Computed values

r²SCAN predicts that FrAm(PO4)2 (C2/m, no. 12) has an electron density of states mass of 4.5 m_e, an effective density of conduction states at 300 K of 2.4e+20 per cm³, a distance to the next conduction band of its spin of 0.26 eV, a distance to the conduction bottom of the other spin of 2.06 eV, a hole mass of 2.7 m_e and a hole density of states mass of 2.5 m_e. r2SCAN+rVV10 predicts that ZnInGaTeS3 (P1) has a calculated band gap of 1.91 eV. r2SCAN+rVV10 predicts that MnAsSe4 (C2/m) (at 600 K) (remark: metallic, and in good metals electrons carry most of the heat; the lattice part leaves out scattering by electrons, so may be too high) has a lattice thermal conductivity (a) of 0.88 W/(m K), a lattice thermal conductivity (b) of 6.4 W/(m K) and a lattice thermal conductivity (c) of 6.6 W/(m K). optPBE-vdW gives a neutral Al vacancy in VCo9Al2 (P4/mmm) (48-atom cell) (remark: doubtful) a density of states within about 0.4 eV of the Fermi level of 1.371 states/eV per atom, a spin polarisation near the Fermi level of -62.35 %, a net spin moment of the cell of 39.98 μB and a largest spin moment on one atom of 1.498 μB. r2SCAN+U shifted to the HSE06 gap gives NiGeO3 (Pmma, no. 51) a refractive index at 589 nm (along a) of 1.93, a refractive index at 589 nm (along b) of 1.97 and a refractive index at 589 nm (along c) of 1.97. r2SCAN+rVV10 predicts that tetragonal Sn(110) on a scheelite-type SrZnF4(101) substrate (remark: this method failed a lab check: work of separation) has a work of separation of 0.50 J/m². r2SCAN with HSE06 band edges gives Ni on V's site in Sr2V2O7 (C2/m) (in the growth that favours it most) a formation energy with Fermi level at valence band top (charge +2) of 2.79 eV, a formation energy with Fermi level at valence band top (charge +1) of 3.67 eV, a formation energy with Fermi level at valence band top (charge 0) of 4.65 eV, a formation energy with Fermi level at valence band top (charge -1) of 6.88 eV, a formation energy with Fermi level at valence band top (charge -2) of 10.05 eV and a formation energy with Fermi level at valence band top (charge -3) of 14.43 eV. r2SCAN+SOC gives Ra(OH)Cl·2H2O (P4/nmm) a valence spin splitting of 0.00 meV, a valence spin splitting coefficient α of 0.00 eV Å, a conduction spin splitting of 0.00 meV and a conduction spin splitting coefficient α of 0.00 eV Å. r²SCAN predicts that HfZr3O (Pm-3m, no. 221) has a reflectance (450 nm) of 62 %, a reflectance (550 nm) of 65 %, a reflectance (633 nm) of 59 % and a reflectance (650 nm) of 58 %. r2SCAN with HSE06 band edges gives a V_H center in Na2Mg2NiH6 (Pnma, no. 62) (Wyckoff 8d, x = 0.22, y = 0.48, z = 0.87) a zero phonon line (electron capture at charge +1) of 1.62 eV, a relaxation energy (electron capture at charge +1) of 0.72 eV, a mean phonon energy (electron capture at charge +1) of 50 meV, a lower bound on the Huang Rhys factor (electron capture at charge +1) of 14.2, a classical barrier to nonradiative capture (electron capture at charge +1) of 0.29 eV and an emission peak if radiative (electron capture at charge +1) of 0.91 eV. rVV10 predicts that beta-white P has a lowest optical phonon at the zone centre (negative if imaginary) of 21.33 cm⁻¹. As measured, Na2In2GeSe6 (Cc) has a band gap of 2.47 eV (monoclinic). an optimally tuned hybrid with spin-orbit coupling gives Na2In2GeSe6 (Cc) (on the r2SCAN+rVV10 structure) a calculated band gap of 3.02 eV. r2SCAN+rVV10 with HSE06 band edges gives a MAX-phase Ti2AlN(0001) contact on cubic SnF3(111) (remark: this method failed a lab check: a barrier's change between two metals on one substrate) an electron barrier of 2.11 eV and a hole barrier of 1.86 eV. r²SCAN gives a neutral V_Co center in CoN (F-43m, no. 216) (Co-rich growth conditions) a unrelaxed formation energy of 3.24 eV and a change of net moment of 0.6 μB. r2SCAN+rVV10, for the best-conducting or the mean polarisation gives LuCu (Cmcm, no. 63) (remark: above a zero of ε1 at 3.94 eV that is too damped to count) an energy of the lowest plasmon for the best-conducting or the mean polarisation of 13.76 eV. r2SCAN+rVV10 with HSE06 band edges predicts that layered antiperovskite Na4OI2(001) on trigonal Si3N4(10-10) has a valence offset (film less substrate) of 0.698 eV and a conduction offset (film less substrate) of -1.72 eV. PET-MAD-S 1.6 (machine-learned potential) gives W2S3O3 (C2/m, no. 12) a shear modulus (Hill average) of 37.08 GPa, a Young's modulus (Hill average) of 90.26 GPa, a highest zone-centre vibration of the computed cell of 888.2 cm⁻¹, a Poisson's ratio (Hill average) of 0.217, a longitudinal speed of sound in a polycrystal of 4.479 km/s and a transverse speed of sound in a polycrystal of 2.693 km/s. r²SCAN predicts that Cu2(PO4)F (C2/c, no. 15) has a vibrational free energy (50 K) of 78 meV/atom, a vibrational free energy (100 K) of 76 meV/atom, a vibrational free energy (200 K) of 66 meV/atom, a vibrational free energy (298 K) of 50 meV/atom, a vibrational free energy (600 K) of -35 meV/atom and a vibrational free energy (1000 K) of -200 meV/atom. HSE06 predicts that CsErO2 (R-3m, no. 166) has a net magnetic moment of 0.75 μB/atom. TM predicts that Cu2ZnIn2S5 (P1, no. 1) has a calculated gap between filled and empty levels of 0.115 eV. r²SCAN predicts that Zr4IrAg (P4/mmm) (remark: metallic, and in good metals electrons carry most of the heat) has a bulk over shear modulus of 2.72, a longitudinal sound speed of 4.58 km/s, a transverse sound speed of 2.28 km/s, a mean sound speed of 2.56 km/s, a Debye temperature of 278 K and a minimum lattice thermal conductivity of 0.68 W/(m K). r²SCAN predicts that WPt5 (P-62m) (at 4.5 GPa) (remark: without LO-TO splitting) has a highest zone-center phonon frequency of 191 cm-1. optB88-vdW predicts that Pt3S2Se4 (P3m1, no. 156) has a formation energy of -0.42 eV/atom. r²SCAN gives MgIn2SeS3 (P1, no. 1) (+3.6% uniaxial strain parallel to [100]) a volume of 26.6 Å³/atom.